Simulation summary

| Compound | Symmetry | Method | Result |
|---|---|---|---|
| Li2NiSi2 | P-3m1 | PBEsol | shear elastic modulus 39 GPa; modulus of elasticity in tension 98 GPa |
| FeCu2 | I4/mmm | r²SCAN | average Bader volume of Fe 11.4 Å3; average Bader volume of Cu 11.8 Å3 |
| Ca2MgAsP | Cmc21 | r2SCAN shifted to the HSE06 gap | refractive index extrapolated to infinite wavelength 2.72; ε_inf 7.37; real refractive index (589 nm) 3.06; Δn (long-wavelength limit) 0.032; Δn(589 nm) 0.034; E_onset (direct absorption, α = 1/μm) 2.40 eV |
| SrMnAuP | P4/nmm | r²SCAN | shear elastic modulus 30.6 GPa; modulus of elasticity in tension 78.1 GPa; Poisson's ratio ν 0.28; crystal density 7.10 g/cm^3; hydrostatic bulk modulus 57.4 GPa; universal anisotropy factor AU 0.37 |